* Ga$_{4}$Al$_{3}$Sb$_{4}$As$_{3}$ (Imm2, orthorhombic): LDA (remark: doubtful) electron effective mass 0.05 electron masses
* LaBeGe$_{2}$ (Cmcm, orthorhombic): r2SCAN states at the Fermi level 0.31 per eV per atom
* Pr$_{4}$GaSe$_{3}$ (Pm-3m, cubic): anisotropic Eliashberg theory in r2SCAN superconducting temperature by anisotropic Eliashberg theory in r2SCAN, with any correction for spin-orbit coupling 0.0 K
* Ca3(BO3)As (P63/mmc): diffusion Monte Carlo on cohesion (with LDA's fixed nodes) cohesive energy by diffusion Monte Carlo 5.45 eV per atom
* NbCo$_{4}$Ag (F-43m, cubic): r2SCAN formation energy 0.07 eV per atom
* Rb3NaOs2O8 (P-3m1): r2SCAN distance to the next valence band of its spin 0.00 eV
* CsTl$_{2}$PuI$_{6}$ (R3, rhombohedral): r2SCAN+U energy above hull 24 meV/atom, density 4.98 g/cm³
* Ti$_{6}$RhAl$_{2}$ (P-62m, hexagonal): r2SCAN magnetic moment 0.00 μB per atom
* RbLiThCl6 (P-31c): r2SCAN+rVV10 field gradient Vzz (Cl) -2.22 ×10²¹ V/m², field gradient's asymmetry (Cl) 0.98, quadrupole coupling size (Cl) 4.38 MHz, highest NQR line (Cl) 2.51 MHz
* Ba$_{2}$PmSbO$_{6}$ (Fm-3m, cubic): r2SCAN shifted to the HSE06 gap onset of direct absorption at 10 per μm 6.64 eV, direct absorption at 589 nm 0.00 per μm, efficiency of an ideal solar cell 0.5 μm thick by direct absorption 0.0 %
* Si–Al–O–N glass (24.9 at.% Si, 14.6 at.% Al, 38.1 at.% O and 22.4 at.% N): r2SCAN+rVV10 (remark: a learned potential made the glass) density 2.93 g/cm³
* AuSe6Cl2 (P-1): r2SCAN+rVV10 shifted to the HSE06 gap calculated onset above band gap 0.10 eV, onset of direct absorption at 10 per μm 1.15 eV, direct absorption at 589 nm 16 per μm, efficiency of an ideal solar cell 0.5 μm thick by direct absorption 23.0 %
* BaO3 (Aea2): r2SCAN lowest optical phonon at the zone centre (negative if imaginary) 42.84 cm⁻¹, mean lattice thermal conductivity at 300 K 2.091 W/(m K), mean lattice thermal conductivity at 300 K with a single isotope of each element 2.092 W/(m K)
* ScHf$_{2}$Zn$_{9}$(100) surface (C2/m, monoclinic), 8.4 Å thick: LDA density of states within about 0.2 eV of the Fermi level 0.623 states/eV per atom
* C6H4ClIO (P21/c): r2SCAN+rVV10 electron mass (along b) 2.8 m_e, electron mass (at 6° from the normal to the ab plane) 5.2 m_e, electron mass (at 6° from a) 16 m_e
* Sn$_{8}$Sb$_{3}$ (R-3m, rhombohedral): r2SCAN+rVV10 states at the Fermi level per eV per atom of its element (Sn 5s) 0.078, states at the Fermi level per eV per atom of its element (Sn 5p) 0.39, states at the Fermi level per eV per atom of its element (Sb 5s) 0.037, states at the Fermi level per eV per atom of its element (Sb 5p) 0.38
* MgHg4S4Se (R3m), -1.6% biaxial strain in the (0001) plane: HSE06 calculated band gap 0.78 eV
* C4H15B11Br6Pb (P-1): HSE06+D3 calculated band gap 4.89 eV
* BaIr$_{6}$Ga$_{12}$ (R-3m, rhombohedral): r2SCAN reflectance (450 nm) 47 %, reflectance (550 nm) 49 %, reflectance (633 nm) 45 %, reflectance (650 nm) 45 %
* NiPtF$_{6}$ (R-3, rhombohedral), -0.75% biaxial strain parallel to (10-10): PBEsol lowest optical phonon at the zone centre (negative if imaginary) 154.2 cm⁻¹
* Cu$_{2}$InAlO$_{4}$ (P2/m, monoclinic), +0.5% biaxial strain parallel to (100): PBEsol+U (remark: doubtful) hole mass (harmonic mean over directions) 2.442 m_e
* Fe$_{2}$CrO$_{5}$ (C2/c, monoclinic): r2SCAN+U electrons per atom (filled shells, Fe 3d) 5.7, band centre from the valence band top (filled shells, Fe 3d) -5.77 eV, electrons per atom (filled shells, Cr 3d) 3.9, band centre from the valence band top (filled shells, Cr 3d) -3.14 eV, electrons per atom (filled shells, O 2p) 5.0, band centre from the valence band top (filled shells, O 2p) -3.21 eV
* CsMnICl$_{2}$ (R-3m, rhombohedral): r2SCAN+U+rVV10 shifted to the HSE06 gap refractive index at long wavelengths 1.83, electronic permittivity 3.36, refractive index at 589 nm 1.88, birefringence at long wavelengths 0.004, birefringence at 589 nm 0.009, Abbe number 25
* CaTbCuSe3 (Cmcm): r2SCAN hole mass (along c) 0.51 m_e, hole mass (along a) 1.1 m_e, hole mass (along b) 2.1 m_e